* B₂Nb₃Ru₅ [P4/mbm, tetragonal]: r2SCAN unit cell volume (Z = 2) 265.4 Å³
* O₄₀Pd₈Se₁₅Si [P1, triclinic]: HSE06+D3 unit cell volume 913.9 Å³, number of formula units Z 1
* Nb2Co [I4/mcm]: PBEsol volume of the conventional unit cell 180.3 Å³, number of atoms in the cell 12
* Fr4Ag3AuS4 [C2/m]: PBEsol unit-cell volume 823.2 Å³, number of atoms in the cell 24
* Sc6Cu2ZnAg3 [I4mm]: SevenNet-l3i5 (machine-learned potential) volume of the conventional unit cell (Z = 2) 459.2 Å³
* orthorhombic barium titanate: rigid-ion Morse (force field) (remark: doubtful) conventional cell volume (Z = 2) 128.2 Å³
* Y5SiS4 [I4/m]: HISS cell volume 435.0 Å³, number of atoms in the cell 20
* N₂NiPb₂ [Fmmm, orthorhombic]: SevenNet-l3i5 (machine-learned potential) unit cell volume 367.9 Å³, number of formula units Z 4
* Cl₂I₂InNaRb₂ [P2/m, monoclinic]: PBEsol unit cell volume (Z = 1) 298.1 Å³, volume per atom 37.26 Å³
* CF₄ (carbon tetrafluoride) [I4̄2m, tetragonal]: r²SCAN+rVV10 conventional cell volume 120.5 Å³, number of formula units Z 2
* calcite-type VBO3 [R-3c]: r²SCAN+D3 volume of the unit cell (hexagonal axes) 266.1 Å³, number of formula units Z 6
* CsInTe₃Zn [Pmn2₁, orthorhombic]: r2SCAN unit cell volume (12 atoms) 459.5 Å³
* GaCl₃ (gallium trichloride) [C2/m, monoclinic]: r2SCAN cell volume V (16 atoms) 512.5 Å³
* Ga₂Y [P6/mmm, hexagonal]: PBEsol volume of the unit cell 60.55 Å³, number of formula units Z 1
* CoSi₂Y [Cmcm, orthorhombic]: r2SCAN unit cell volume 254.4 Å³, number of formula units Z 4, volume per atom 15.90 Å³
* ordered LiBr₀.₇₅Cl₀.₂₅ [Pm3̄m, cubic]: r²SCAN+rVV10 unit cell volume (8 atoms) 154.0 Å³, volume per atom 19.25 Å³
* Au₅BiGe [P4/mmm, tetragonal]: r2SCAN volume of the conventional unit cell 143.9 Å³, number of formula units Z 1, volume per atom 20.56 Å³
* Sr3CaAg6In2 [Pm]: PET-OMat-S (machine-learned potential) conventional cell volume 320.7 Å³, number of formula units Z 1
* Te (tellurium) [Pm3̄m, cubic]: PET-OMAD-S (machine-learned potential) unit-cell volume (1 atom) 31.12 Å³, volume per atom 31.12 Å³
* α-cesium lead bromide: LDA unit-cell volume (5 atoms) 191.1 Å³, volume per atom 38.23 Å³
* PtIrGeSi [Pm]: SevenNet-l3i5 (machine-learned potential) unit cell volume 126.1 Å³, number of atoms in the cell 8, volume per atom 15.76 Å³
* HfIr₂Sc [I4/mmm, tetragonal]: vdW-DF3-opt2 cell volume (8 atoms) 134.6 Å³
* CsLiHfTe3 [Cmcm]: r2SCAN unit-cell volume 805.2 Å³, number of formula units Z 4
* In₃Ni₂ [P3̄m1, trigonal]: r2SCAN conventional cell volume 88.23 Å³, number of atoms in the cell 5